DFT results

| compound | space group | case | theory | result |
|---|---|---|---|---|
| Ba2CuO3 | #71 | under biaxial strain of -1.5% in the (001) plane | r²SCAN | longest O bond length in the first coordination shell 2.028 Å; strain component in the direction normal to (001) 1.205 % |
| MnSO4 | #63 | under biaxial strain of -2.4% in the (001) plane | r²SCAN | longest O bond length in the first coordination shell 1.496 Å; strain component in the direction normal to (001) 2.558 % |
| CdHg3O4 | Pm | -2% biaxial strain in the (010) plane | r2SCAN+D3(BJ) | longest O bond length in the first coordination shell 2.152 Å; strain component in the direction normal to (010) 2.540 % |
| TiCr2NbO8 | #21 | at 3 GPa | r²SCAN | longest O bond length in the first coordination shell 2.001 Å; volumetric strain -1.529 % |